crystal & symmetry & system & theory & result \\
\hline
monoclinic Pt$_4$V & C2/m, monoclinic & lattice parameters set to VAu$_4$ values & DFT (PBEsol) & average nearest-neighbor distance 2.799 Å; mean bond length between the Pt site and its 12 nearest neighbours 2.855 Å \\
(001)-oriented tetragonal Sn$_6$Fe$_4$Y surface & I$\bar{4}$2m, tetragonal & 14.1 Å slab & DFT (r2SCAN) & average nearest-neighbor distance 2.605 Å; distance between the top and bottom atomic planes of the slab 14.02 Å; shortest interatomic contact 2.379 Å \\
tetragonal CrCa$_2$O$_3$I & P4/nmm, tetragonal & lattice parameters set to Ca$_2$CrO$_3$Br values & rVV10 & average nearest-neighbor distance 2.195 Å; mean bond length between the I site and its 9 nearest neighbours 3.331 Å \\
hexagonal AgLuSi & P$\bar{6}$2m, hexagonal & +1.12% shear, axes [1$\bar{1}$00] and [11$\bar{2}$0] & DFT (r2SCAN) & average nearest-neighbor distance 2.720 Å; shortest Ag–X distance (X in the first shell) 2.620 Å; first-shell Ag bond distance (max.) 3.267 Å \\